DFT results

Within r²SCAN, LaRh4Be6 (P-6m2) is found to have a unit cell volume (11 atoms) of 141.2 Å³ and a volume per atom of 12.84 Å³.
BaInNb2N5 (Pna21) was studied in r²SCAN, where its conventional cell volume (Z = 4) equals 664.9 Å³.
Within r2SCAN+D3(BJ), germanium carbide (GeC) (P2/m, no. 10) is found to have a cell volume V (Z = 4) of 118.9 Å³.
Within r2SCAN+D3(BJ), Ca$_2$Rh$_3$In (R-3m, no. 166) is found to have a conventional cell volume (hexagonal axes, 18 atoms) of 338.3 Å³.